compound & space group & theory & remark & result \\
\hline
MnGa2In6 & P-62m & MACE-MPA-0 (machine-learned potential) & doubtful: it relaxed to a cell whose proportions differ from the given one's by over 8% & shear modulus (VRH average) 4.07 GPa; VRH Young's modulus 11.79 GPa; elastic constant C11 40.94 GPa; elastic constant C12 34.20 GPa; elastic constant C13 35.75 GPa; elastic constant C33 38.55 GPa \\
HgCu2SiS2Se2 & Fmm2 & PET-OMAD-S (machine-learned potential) & - & shear modulus (VRH average) 24.11 GPa; VRH Young's modulus 65.08 GPa; polycrystalline Poisson's ratio ν (Hill average) 0.349; longitudinal sound speed in the polycrystalline material 4.201 km s⁻¹; polycrystalline shear wave velocity 2.022 km s⁻¹; θD from the mean sound velocity 247.9 K \\
PbN3I & P2_1/m & PET-OMAD-S (machine-learned potential) & - & shear modulus (VRH average) 10.88 GPa; VRH Young's modulus 29.07 GPa; polycrystalline Poisson's ratio ν (Hill average) 0.336; longitudinal sound speed in the polycrystalline material 2.644 km s⁻¹; polycrystalline shear wave velocity 1.313 km s⁻¹; θD from the mean sound velocity 162.2 K \\
Cs2ZrBr3Cl3 & P1 & DFT (PBEsol) & - & shear modulus (VRH average) 5.06 GPa; VRH Young's modulus 13.23 GPa; maximum phonon frequency at Γ (simulation cell) 298.2 cm⁻¹; excess enthalpy over a mechanical mixture of P-3m1 Cs2ZrCl6 and P-3m1 Cs2ZrBr6 3.820 meV/atom; polycrystalline Poisson's ratio ν (Hill average) 0.307; longitudinal sound speed in the polycrystalline material 2.137 km s⁻¹ \\
Y3Ag3Si2Ge & P-62m & PET-OMat-S (machine-learned potential) & - & shear modulus (VRH average) 47.09 GPa; VRH Young's modulus 119.0 GPa; elastic constant C11 135.4 GPa; elastic constant C12 44.54 GPa; elastic constant C13 66.60 GPa; elastic constant C33 131.9 GPa \\
ordered Cd0.5Zn0.5Se0.25Te0.75 & P3m1 & Stillinger-Weber (force field) & - & shear modulus (VRH average) 22.56 GPa; VRH Young's modulus 59.04 GPa; elastic constant C11 79.44 GPa; elastic constant C12 37.03 GPa; elastic constant C13 34.58 GPa; elastic constant C33 92.05 GPa \\
Ca2Au3Ga & Pmm2 & PET-OMAD-S (machine-learned potential) & - & shear modulus (VRH average) 23.43 GPa; VRH Young's modulus 62.39 GPa; polycrystalline Poisson's ratio ν (Hill average) 0.331; longitudinal sound speed in the polycrystalline material 3.122 km s⁻¹; polycrystalline shear wave velocity 1.568 km s⁻¹; θD from the mean sound velocity 188.2 K \\
Zr6CO2 & P-31m & MACE-MPA-0 (machine-learned potential) & - & shear modulus (VRH average) 67.69 GPa; VRH Young's modulus 178.4 GPa; elastic constant C11 256.2 GPa; elastic constant C12 115.5 GPa; elastic constant C13 117.2 GPa; elastic constant C33 260.8 GPa \\
Ba2PbSrO4 & Cmmm & optB88-vdW & - & shear modulus (VRH average) 46.11 GPa; VRH Young's modulus 117.0 GPa; maximum phonon frequency at Γ (simulation cell) 425.6 cm⁻¹; polycrystalline Poisson's ratio ν (Hill average) 0.269; longitudinal sound speed in the polycrystalline material 4.665 km s⁻¹; polycrystalline shear wave velocity 2.622 km s⁻¹ \\
Zr3Nb3C4 & C2 & PET-OMAD-S (machine-learned potential) & - & shear modulus (VRH average) 116.5 GPa; VRH Young's modulus 295.8 GPa; polycrystalline Poisson's ratio ν (Hill average) 0.269; longitudinal sound speed in the polycrystalline material 7.146 km s⁻¹; polycrystalline shear wave velocity 4.015 km s⁻¹; θD from the mean sound velocity 554.6 K \\
TaCoNi2 & P4/mmm & EAM (force field) & - & shear modulus (VRH average) 87.51 GPa; VRH Young's modulus 231.7 GPa; elastic constant C11 295.8 GPa; elastic constant C12 185.2 GPa; elastic constant C13 179.9 GPa; elastic constant C33 289.8 GPa \\
Ba2TaSnO6 & P4/mmm & MACE-MPA-0 (machine-learned potential) & - & shear modulus (VRH average) 71.53 GPa; VRH Young's modulus 173.1 GPa; elastic constant C11 222.8 GPa; elastic constant C12 56.97 GPa; elastic constant C13 46.64 GPa; elastic constant C33 161.2 GPa \\
Ba7Ga3O2 & Cmmm & SevenNet-l3i5 (machine-learned potential) & - & shear modulus (VRH average) 9.57 GPa; VRH Young's modulus 25.92 GPa; polycrystalline Poisson's ratio ν (Hill average) 0.354; longitudinal sound speed in the polycrystalline material 2.902 km s⁻¹; polycrystalline shear wave velocity 1.379 km s⁻¹; θD from the mean sound velocity 143.9 K \\
PdAu7 & Fm-3m & MACE-MPA-0 (machine-learned potential) & - & shear modulus (VRH average) 26.19 GPa; VRH Young's modulus 73.95 GPa; elastic constant C11 161.3 GPa; elastic constant C12 129.2 GPa; elastic constant C44 36.35 GPa; polycrystalline Poisson's ratio ν (Hill average) 0.412 \\
BaMg4O5 & C2/m & rigid-ion Morse (force field) & - & shear modulus (VRH average) 57.86 GPa; VRH Young's modulus 144.3 GPa; polycrystalline Poisson's ratio ν (Hill average) 0.247; longitudinal sound speed in the polycrystalline material 6.303 km s⁻¹; polycrystalline shear wave velocity 3.655 km s⁻¹; θD from the mean sound velocity 526.6 K \\
UAsS & P4/nmm & PET-OMat-S (machine-learned potential) & - & shear modulus (VRH average) 54.81 GPa; VRH Young's modulus 136.9 GPa; elastic constant C11 152.8 GPa; elastic constant C12 107.4 GPa; elastic constant C13 35.73 GPa; elastic constant C33 162.1 GPa \\
PtZnAu2 & I4/mmm & PET-OMAD-S (machine-learned potential) & - & shear modulus (VRH average) 39.43 GPa; VRH Young's modulus 109.4 GPa; maximum phonon frequency at Γ (simulation cell) 174.3 cm⁻¹; polycrystalline Poisson's ratio ν (Hill average) 0.387; longitudinal sound speed in the polycrystalline material 3.508 km s⁻¹; polycrystalline shear wave velocity 1.507 km s⁻¹ \\
LiAgIn2Se2S2 & C2 & MACE-MPA-0+D3(BJ) (machine-learned potential) & - & shear modulus (VRH average) 13.36 GPa; VRH Young's modulus 36.43 GPa; maximum phonon frequency at Γ (simulation cell) 396.1 cm⁻¹; excess enthalpy over a mechanical mixture of I-4 LiAgIn2S4 and I-4 LiAgIn2Se4 2.935 meV/atom; polycrystalline Poisson's ratio ν (Hill average) 0.364; longitudinal sound speed in the polycrystalline material 3.628 km s⁻¹ \\
FeCo3 & I4/mmm & SevenNet-l3i5 (machine-learned potential) & - & shear modulus (VRH average) 72.07 GPa; VRH Young's modulus 188.0 GPa; elastic constant C11 182.6 GPa; elastic constant C12 141.1 GPa; elastic constant C13 145.5 GPa; elastic constant C33 221.5 GPa \\
TiAs2O6Br2 & P-3 & rVV10 & - & shear modulus (VRH average) 28.89 GPa; VRH Young's modulus 72.26 GPa; elastic constant C11 95.63 GPa; elastic constant C12 23.02 GPa; elastic constant C13 33.00 GPa; elastic constant C33 67.90 GPa \\
ordered Ba2SiSe1.5S2.5 & P1 & SevenNet-l3i5 (machine-learned potential) & - & shear modulus (VRH average) 9.69 GPa; VRH Young's modulus 25.57 GPa; maximum phonon frequency at Γ (simulation cell) 499.3 cm⁻¹; excess enthalpy over a mechanical mixture of P21/m Ba2SiSe4 and P21/m Ba2SiS4 12.00 meV/atom; polycrystalline Poisson's ratio ν (Hill average) 0.319; longitudinal sound speed in the polycrystalline material 2.997 km s⁻¹ \\
Zr4Co & Ibam & MACE-MPA-0 (machine-learned potential) & - & shear modulus (VRH average) 22.59 GPa; VRH Young's modulus 62.94 GPa; polycrystalline Poisson's ratio ν (Hill average) 0.393; longitudinal sound speed in the polycrystalline material 4.322 km s⁻¹; polycrystalline shear wave velocity 1.815 km s⁻¹; θD from the mean sound velocity 223.2 K \\
SrGa2P2 & P6_3/mmc & PET-OMat-S (machine-learned potential) & - & shear modulus (VRH average) 44.88 GPa; VRH Young's modulus 107.8 GPa; elastic constant C11 121.6 GPa; elastic constant C12 31.18 GPa; elastic constant C13 29.59 GPa; elastic constant C33 116.3 GPa \\
V6C3O & R3 & PET-OMAD-S (machine-learned potential) & - & shear modulus (VRH average) 118.2 GPa; VRH Young's modulus 307.3 GPa; elastic constant C11 388.2 GPa; elastic constant C12 172.4 GPa; elastic constant C13 192.8 GPa; elastic constant C33 412.9 GPa \\